According to r²SCAN, Ba2ScPuO6 (Fm-3m, No. 225) has a local magnetic moment on Pu of 2.77 μ_B and a local magnetic moment on O of -0.04 μ_B. According to r²SCAN+U, K2Fe(SO4)F3 (Pbcn, No. 60) has an rms displacement of K along the a axis at 298 K of 0.139 Å, an rms displacement u_rms of K along [010] at T = 298 K of 0.155 Å, a root-mean-square displacement of potassium along the c axis at 298 K of 0.165 Å, an rms displacement of Fe along the a axis at 298 K of 0.104 Å, an rms displacement u_rms of Fe along [010] at T = 298 K of 0.108 Å and a root-mean-square displacement of iron along the c axis at 298 K of 0.089 Å. At the r²SCAN+rVV10 level, CeY2In3Te6 (C2/m, No. 12) shows a μ_0M_s of 0.028 T. At the r²SCAN+U and PBEsol+U level, monoclinic LuNiO3 shows a high-frequency dielectric constant ε∞ of 19.1, an ionic part of the relative permittivity of 9.73, an index of refraction of 4.37, an optical birefringence of 0.425, a normal-incidence reflectivity from ε∞ of 0.393 and an electronic part of the polarisability (αel) of 10.5 Å³ per formula unit. At the r²SCAN level, YMg3Ni8 (R3m, No. 160) shows a real part of the dielectric function at 633 nm of -8.6 and an Im(ε) at 633 nm of 17. According to r²SCAN+rVV10, KTl2NdBr6 (R3, No. 146) has a mean atomic volume of 37.7 Å³/atom. At the HSE06+SOC level, n-type conduction in Au2B2SeS3 (C2, No. 5) shows a thermopower S with 1e+18 carriers/cm³ at 600 K of -443 μV K⁻¹, a thermopower S with 1e+19 carriers/cm³ at 600 K of -250 μV K⁻¹ and a thermopower S with 1e+20 carriers/cm³ at 600 K of -100 μV K⁻¹. According to r²SCAN+SOC, p-type conduction in Ba2SrTi3O9 (Cmm2, No. 35) has a maximum power factor per unit relaxation time (PF/τ) at 300 K of 14 ×10¹⁰ W/(m K² s), a maximum power factor per unit relaxation time (PF/τ) at 600 K of 31 ×10¹⁰ W/(m K² s) and a maximum power factor per unit relaxation time (PF/τ) at 900 K of 53 ×10¹⁰ W/(m K² s). According to r²SCAN+rVV10, Ca3InP (C2/m, No. 12) has a real part of the dielectric function at 633 nm of 6.9 and an Im(ε) at 633 nm of 13. According to r²SCAN shifted to the HSE06 gap, Rb2KHfOF5 (I4mm, No. 107) has a n⊥c (λ = 589 nm) of 1.48 and an index of refraction along c at a wavelength of 589 nm of 1.55. At the HSE level, LaAsS (Pnma, No. 62) (remark: doubtful: the k-points may have missed a band edge, or a crossing of bands) shows a theoretical energy gap between occupied and unoccupied states of 0.081 eV. At the r²SCAN level, Sc6Sb5As (C2/m, No. 12) shows an imaginary dielectric function ε2 (interband only) at 0.5 eV of 4.4, an imaginary dielectric function ε2 (interband only) at 0.75 eV of 3.6, an imaginary dielectric function ε2 (interband only) at 1 eV of 14, an imaginary dielectric function ε2 (interband only) at 1.25 eV of 17, an imaginary dielectric function ε2 (interband only) at 1.5 eV of 17 and an imaginary dielectric function ε2 (interband only) at 2 eV of 15. According to r²SCAN+U, LiPbMoF6 (P-31c, No. 163) has a mean atomic volume of 14.7 Å³/atom. At the r²SCAN level, LiHC2O2 (P-1) shows a conduction-band density-of-states effective mass of 6.4 m₀, an effective density of states for electrons at T = 300 K of 4.1e+20 per cm³, an energy separation between the two lowest conduction bands of 2.84 eV, a hole effective mass mh* of 4.9 m₀, a valence band DOS mass of 9.2 m₀ and an effective valence band density of states (300 K) of 7e+20 per cm³. At the r²SCAN+rVV10 level, LaGaSe2 (P21/m) shows a mean atomic volume of 24.6 Å³/atom. According to r²SCAN, PdAu7 (Fm-3m, No. 225) has a density of states at the Fermi energy including spin-orbit interaction of 0.30 per eV per atom. According to DD-RSH-CAM, an oxygen vacancy in tetragonal zircon BiVO4 (remark: further charges may be stable) has a trap level Et − Ev (2+/+) of 2.47 eV, a trap depth Ec − Et (2+/+) of 2.21 eV and a trap level Et − Ev (+/0) of 4.50 eV. At the r²SCAN+rVV10 level, Tl2AgCuCl4 (I-42m, No. 121) shows a hull distance of 29 meV/atom, a cohesive energy (E_coh) of 3.07 eV/atom, a mass per unit volume of 6.29 g cm⁻³ and a formation energy per atom including spin-orbit coupling of -0.871 eV/atom. At the r²SCAN level, BaNiPuS3 (Cmcm, No. 63) shows a theoretical energy gap including spin-orbit interaction of 0.00 eV. At the HSE06+SOC level, a GaAs/ZnS0.625Te0.375 heterostructure (substrate: GaAs(110)) (remark: this method failed a lab check: barrier for electrons) shows a barrier height for electrons going from GaAs to ZnS0.625Te0.375 of 0.154 eV. According to r²SCAN, ScAlSi (P-62m, No. 189) has an imaginary dielectric function ε2 (interband only) at 3 eV of 18 and an imaginary dielectric function ε2 (interband only) at 5 eV of 9.2. At the r²SCAN level, amorphous Co-B-Nb alloy (16 at.% B and 13 at.% Nb, balance Co) (remark: a learned potential made the glass) shows a mass density ρm of 8.522 g cm⁻³ and a ΔEf of 0.000 eV/atom. According to r²SCAN with HSE06 band edges, a chlorine vacancy in Ba2Ho(BO3)2Cl (P2_1/m, No. 11) (growth conditions giving the lowest defect formation energy) has an E_form at the VBM (q = +1) of -2.94 eV, an E_form at the VBM (q = 0) of 1.13 eV and an E_form at the VBM (q = -1) of 6.10 eV. According to GGA-PBEsol, MgMnNi4Au2N2 (I4/mmm, No. 139) (-1% biaxial strain parallel to (100)) (remark: not the ground state) has a lowest q = 0 optical phonon frequency ν_opt (minus sign if imaginary) of 59.23 1/cm. At the PBEsol+SOC level, SrAu3In3 (Pmmn) shows a superconducting gap parameter Δ of 0.025 meV, a London penetration depth λL of 54 nm, a ξ of 4100 nm, an electronic heat capacity coefficient renormalised by electron-phonon coupling of 8.3 mJ/(K² mol of formula units), a total DOS at the Fermi level (both spins) of 0.36 per eV per atom and an unscreened plasma energy ħω_pl of 4.4 eV. At the r²SCAN+rVV10 with HSE06 band edges level, substitutional niobium on the tungsten site in WMoTe2Se2 (P-6m2, No. 187) (growth conditions giving the lowest defect formation energy) shows an E_form at the VBM (q = 0) of -0.09 eV and an E_form at the VBM (q = -1) of -0.01 eV. According to r²SCAN, LaNi2Cu (R-3m) has a bulk modulus B of 114 GPa. At the HSE level, FeF4 (P2_12_12_1, No. 19) shows a largest sphere-integrated Fe moment magnitude of 3.20 μ_B. According to r²SCAN with HSE06 band edges, Ga on Zn's site in Zn3GaAlSe6 (R3) has an unpaired electron count at charge +1 of 0.00, an unpaired electron count at charge 0 of 1 and an unpaired electron count at charge -1 of 0.00. According to r²SCAN, Ca4SnO5 (P2_1/m, No. 11) has an E_f of -2.82 eV/atom. According to r²SCAN, YPd2 (P6/mmm, No. 191) has a DOS(EF) of 0.48 per eV per atom. According to r²SCAN shifted to the HSE06 gap, Zr6O11 (Pmm2) has a theoretical E_onset − Eg of 0.51 eV, a direct absorption edge (α = 10 μm⁻¹) of 2.08 eV, an α at 589 nm (direct transitions only) of 11 per μm and an ideal PCE at 0.5 μm absorber thickness (direct transitions only) of 18.2 %.